When CoV2O6 (C2/m) is calculated with rMS-RPBEl (remark: other calculations of this phase find no net moment), the net moment is 3.00 μB/formula unit.

When BMoRe (Ima2, No. 46) is calculated with r2SCAN meta-GGA, the net moment is 0.00 μB/formula unit.

We ran PBEsol+SOC on CoNi2Ga (P4/mmm) and found that its net moment is 1.94 μB/formula unit.

When HoRhSn (P6̄2m, No. 189) is calculated with r2SCAN meta-GGA (remark: 4f moments left out), the net moment is 0.00 μB/formula unit.

We ran DFT-LDA on As₂H₂Ni₂O₁₀Pb (C2/m, No. 12) (remark: not the ground state) and found that its net moment is 1.96 μB/formula unit.

We ran r2SCAN+rVV10 on HgMg₂Te₃ (Cc, No. 9) and found that its net moment is 0.00 μB/formula unit.

We ran r2SCAN meta-GGA on Cu₂MgO₄ (I4₁/amd, No. 141) and found that its net moment is 0.00 μB/formula unit.

We ran GGA-PBEsol on M-type GdTaO4 (C2/c) (remark: other calculations of this phase find no net moment) and found that its net moment is 7.00 μB/formula unit.

We ran r2SCAN meta-GGA on TaCoGe (Pnma) and found that its net moment is 0.00 μB/formula unit.

When CsKAl6O4N4 (C222) is calculated with r2SCAN meta-GGA, the net moment is 0.00 μB/formula unit.

When OTeZn₂ (Pna2₁, No. 33) is calculated with r2SCAN+rVV10, the net moment is 0.00 μB/formula unit.

When S₄Te₂W₃ (C2/c, No. 15) is calculated with r2SCAN+rVV10, the net moment is 0.00 μB/formula unit.

When CaO₄S (I4₁/amd, No. 141) is calculated with r2SCAN meta-GGA, the net moment is 0.00 μB/formula unit.

When CCr₄PZn₂ (P3̄m1, No. 164) is calculated with HSE06 hybrid DFT (remark: doubtful: it relaxed to a cell whose proportions differ from the given one's by over 8%; another spin order may be lower), the net moment is 10.65 μB/formula unit.

We ran r2SCAN+rVV10 on YMoSi (P4/nmm) and found that its net moment is 0.40 μB/formula unit.

We ran r2SCAN+rVV10 on Br₄Cl₂Cs₂HgTl (I4/mmm, No. 139) and found that its net moment is 0.00 μB/formula unit.

We ran rev-vdW-DF2+U on CdCoSe₂ (Cm, No. 8) and found that its net moment is 0.00 μB/formula unit.

When monoclinic Dy₂O₃ is calculated with r2SCAN meta-GGA (remark: 4f moments left out), the net moment is 0.00 μB/formula unit.

We ran r2SCAN+U on AsFe₃O₇ (R3m, No. 160) and found that its net moment is 0.00 μB/formula unit.

When La3ScO6 (R-3) is calculated with r2SCAN meta-GGA, the net moment is 0.00 μB/formula unit.

When BaCu₂Se₄Sn (P3₁21, No. 152) is calculated with r2SCAN meta-GGA, the net moment is 0.00 μB/formula unit.

We ran r2SCAN meta-GGA on Be₁₂Re (I4/mmm, No. 139) and found that its net moment is 0.00 μB/formula unit.

When Cr3Si-type PtV₃ is calculated with r2SCAN meta-GGA, the net moment is 0.00 μB/formula unit.

When 1T-Se₂Ti is calculated with r2SCAN+rVV10, the net moment is 0.00 μB/formula unit.

When CrCs₂F₆ (I4/mmm, No. 139) is calculated with r2SCAN meta-GGA (remark: the magnetic order is undecided), the net moment is 2.00 μB/formula unit.

When AuScSn (P6₃mc, No. 186) is calculated with r2SCAN meta-GGA, the net moment is 0.00 μB/formula unit.

We ran r2SCAN meta-GGA on Ti3WN6 (R3) and found that its net moment is 0.00 μB/formula unit.

We ran r2SCAN meta-GGA on CuInPb₂ (P4/nmm, No. 129) and found that its net moment is 0.00 μB/formula unit.

When CoFe₃NiPt (P4mm, No. 99) is calculated with GGA-PBE (remark: another spin order may be lower), the net moment is 10.78 μB/formula unit.

When CrN₅VW₃ (R3m, No. 160) is calculated with GGA-PBEsol (remark: not the ground state), the net moment is 2.85 μB/formula unit.

We ran HSE06 hybrid DFT on BiFe₂LaO₆ (R3, No. 146) and found that its net moment is 0.00 μB/formula unit.

When Ni3Ag (Cmmm) is calculated with GGA-PBE (remark: another spin order may be lower), the net moment is 1.54 μB/formula unit.